Simulation summary

DFT-r2SCAN run on tetragonal LiCu₂Sc₃ (P4/mmm) finished: cell volume V = 111.2 Å³, number of formula units Z = 1, volume per atom = 18.54 Å³
DFT-r2SCAN run on FeIr (P63/mmc) finished: cell volume V (4 atoms) = 53.20 Å³
DFT (LDA) run on orthorhombic CsAsI₄ (Cmmm) finished: cell volume V = 552.8 Å³, number of atoms in the cell = 12
DFT-HSE06 run on cubic Al₈Ni₃Co (Pm-3m) finished: cell volume V = 178.3 Å³, number of formula units Z = 1
DFT (LDA) run on Zn2PbTe3 (P3m1) finished: cell volume V = 188.6 Å³, number of atoms in the cell = 6
DFT-HSE06 run on orthorhombic ordered KLi₂Sb₀.₅As₀.₅ (Pmm2) finished: cell volume V (8 atoms) = 203.2 Å³, volume per atom = 25.40 Å³
PET-MAD-S 1.6 (machine-learned potential) run on RhPd2Cu5 (I4/mmm) finished: cell volume V = 203.5 Å³, number of formula units Z = 2
PET-OMAD-S (machine-learned potential) run on chalcopyrite MgSiP₂ finished: cell volume V (Z = 4) = 331.4 Å³, volume per atom = 20.71 Å³
DFT-PBEsol run on Ca3VN3 (Cmcm) finished: cell volume V = 433.8 Å³, number of formula units Z = 4, volume per atom = 15.49 Å³
DFT-PBEsol run on trigonal AlGa₄ScAs₆ (P3m1) finished: cell volume V = 281.8 Å³, number of atoms in the cell = 12
TM run on trigonal WV₂ (P-3m1) finished: cell volume V (3 atoms) = 42.54 Å³, volume per atom = 14.18 Å³
DFT-r2SCAN run on hexagonal SnTi₃N₂ (P6₃/mmc) finished: cell volume V (12 atoms) = 151.4 Å³
DFT-PBE run on stibnite (Sb₂S₃) finished: cell volume V (Z = 4) = 532.2 Å³
r2SCAN+rVV10 run on orthorhombic Bi₃EuO₄Cl₄ (Pmm2) finished: cell volume V = 220.2 Å³, number of atoms in the cell = 12, volume per atom = 18.35 Å³
DFT-PBE run on hexagonal ScBe₂N₂Cl (P-6m2) finished: cell volume V = 63.95 Å³, number of formula units Z = 1, volume per atom = 10.66 Å³
HISS run on rhombohedral Pb₂IrLiO₆ (R3) finished: cell volume V (hexagonal axes, 30 atoms) = 357.8 Å³
DFT-r2SCAN run on orthorhombic AlAuHf₂ (Amm2) finished: cell volume V = 154.1 Å³, number of atoms in the cell = 8
DFT-r2SCAN run on tetragonal Sn₄MoMg (I4/mcm) finished: cell volume V = 549.1 Å³, number of atoms in the cell = 24, volume per atom = 22.88 Å³
DFT-PBEsol run on orthorhombic NbCuCs₂Se₄ (Fddd) finished: cell volume V = 2081 Å³, number of formula units Z = 8, volume per atom = 32.51 Å³
DFT-r2SCAN run on tetragonal NbCsN₂ (I-42d) finished: cell volume V = 339.5 Å³, number of atoms in the cell = 16, volume per atom = 21.22 Å³
DFT-r2SCAN run on tetragonal Ti₄GeSb₂ (I4/mcm) finished: cell volume V (28 atoms) = 532.6 Å³
PBE+U run on trigonal Zn₅CdSe₃Te₃ (P3m1) finished: cell volume V = 323.9 Å³, number of atoms in the cell = 12
DFT-PBE run on trigonal GaInScN₃ (P3m1) finished: cell volume V (Z = 1) = 69.23 Å³
DFT-r2SCAN run on hexagonal Ir₃Ru₅B₄ (P-6m2) finished: cell volume V = 136.7 Å³, number of atoms in the cell = 12, volume per atom = 11.39 Å³
DFT-PBE run on monoclinic SnSi₄Ge₅ (Cm) finished: cell volume V = 470.3 Å³, number of formula units Z = 2
DFT-PBE run on hexagonal Co₆MgP₄ (P-6m2) finished: cell volume V = 125.3 Å³, number of atoms in the cell = 11, volume per atom = 11.39 Å³
PET-MAD-S 1.6 (machine-learned potential) run on TaZrTi2Si4 (Pmmm) finished: cell volume V = 126.0 Å³, number of atoms in the cell = 8, volume per atom = 15.74 Å³
DFT-PBEsol run on orthorhombic Ta₂SnCaO₇ (Imma) finished: cell volume V (44 atoms) = 581.1 Å³, volume per atom = 13.21 Å³
GFN1-xTB (tight binding) run on rhombohedral ordered Ga₀.₂Al₀.₈P₀.₈As₀.₂ (R3m) finished: cell volume V (hexagonal axes) = 648.8 Å³, number of atoms in the cell = 30
DFT-HSE06 run on rhombohedral CrBiF₆ (R-3) (remark: doubtful: it relaxed to a cell whose proportions differ from the given one's by over 8%) finished: cell volume V (hexagonal axes) = 402.5 Å³, number of atoms in the cell = 24, volume per atom = 16.77 Å³
r2SCAN+rVV10 run on In2SbP (P3m1) finished: cell volume V = 119.6 Å³, number of atoms in the cell = 4
DFT-r2SCAN run on tetragonal GaMn₃As (P4/nmm) finished: cell volume V = 151.4 Å³, number of atoms in the cell = 10, volume per atom = 15.14 Å³